Calculated properties

compound  space group  case  theory  remark  result
K2LiN3H6  P42/m  -  r²SCAN  -  electronic dielectric constant 2.53; ε_0 − ε_∞ 8.33; optical index n 1.59; birefringence δ 0.026; R (below E_g) 0.052; electronic polarisability 11.0 Å³ per formula unit
Ti2ScBa3O9  P-3m1  -  HSE  -  theoretical E_g (one spin channel) 4.32 eV
KRbLaSbSe4  P2/m  -  PET-OMat-S (machine-learned potential)  -  frequency of the lowest Γ-point optical mode (negative values denote imaginary frequencies) -47.93 1/cm
manganese trifluoride  Pm-3m  -  PBEsol+DMFT  -  largest persistent d-electron local moment in the paramagnet 3.900 μB; highest instantaneous on-site magnetic moment of the d electrons 3.952 μB
CoMn  Imma  -  r²SCAN  -  intraband plasma frequency 5.19 eV; RMS Fermi velocity 5.25 ×10⁵ m/s; electrical resistivity times electron MFP 11.6 ×10⁻¹⁶ Ω m²; ω_p,min 4.99 eV; Drude plasma energy (maximum over directions) 5.46 eV; ρ × λ (best axis) 8.52 ×10⁻¹⁶ Ω m²
amorphous Pb46W40Te14 oxide  -  -  r2SCAN+rVV10  a learned potential made the glass; the cells have voids  density d 7.14 g/cm3
NiCuO2  C2/m  evaluated at temperature T = 300 K  r2SCAN+U  -  cubic-to-harmonic force ratio in percent at classical thermal displacements 18; percentage contribution of four-phonon processes to the scattering of heat-carrying phonons 6; off-diagonal contribution to lattice thermal conductivity in percent 1
CdHgSTe  R3m  ε_biax = -2% in the (0001) plane  HSE  -  theoretical E_g 0.00 eV
AgMg2GaSe4  I-42m  -  r²SCAN  doubtful  direction-averaged hole mass m_h (harmonic mean) 0.591 m_0
InLiCs2Sb2  Ibam  -  r2SCAN+rVV10  -  electric field gradient (EFG) V_zz at cesium nuclei -1.98 ×10²¹ V/m²; η of the EFG at Cs 0.56; magnitude of C_Q(Cs) 0.164 MHz; highest nuclear quadrupole resonance frequency of cesium 0.034 MHz; electric field gradient (EFG) V_zz at lithium nuclei 0.069 ×10²¹ V/m²; η of the EFG at Li 0.96
Au2In2Sb  P-3m1  -  PET-OMAD-S (machine-learned potential)  -  compression modulus 72 GPa
Hg3MgTe4  I-42m  hole transport  r2SCAN + spin-orbit coupling  The undoped crystal's own electrons and holes change the coefficient by 10 μV/K or more up to 10¹⁸ per cm³ at 300 K, up to 10¹⁹ at 600 K and up to 10¹⁹ at 900 K, and the second set's often at heavier doping and lower temperature too. Those values, of which some even have their sign reversed, hang on the gap, and on giving electrons and holes the same relaxation time. r2SCAN usually makes a gap too narrow. HSE06 gives these bands a gap of 0.54 eV  maximum power factor per unit relaxation time (PF/τ) at 300 K 5.3 ×10¹⁰ W/(m K² s); maximum power factor per unit relaxation time (PF/τ) at 600 K 15 ×10¹⁰ W/(m K² s); maximum power factor per unit relaxation time (PF/τ) at 900 K 30 ×10¹⁰ W/(m K² s)
C26H30Cl2F2N4O2Pd  P-1  -  r2SCAN+rVV10  -  magnitude of C_Q(Cl) 38.3 MHz; highest nuclear quadrupole resonance frequency of chlorine 19.4 MHz; electric field gradient (EFG) V_zz at fluorine nuclei 27.1 ×10²¹ V/m²; η of the EFG at F 0.23
Ag2CS3  P21/m  -  r²SCAN  -  formation energy per atom 0.07 eV per atom
TiAl3-type Ga3Hf  -  -  r²SCAN  -  per-axis rms displacement of Hf atoms from equilibrium at 0 K 0.029 Å; per-axis rms displacement of Ga atoms from equilibrium at 0 K 0.044 Å
Hf3CaO  Cmcm  -  r²SCAN  -  modulus of elasticity in shear 54 GPa; modulus of elasticity 135 GPa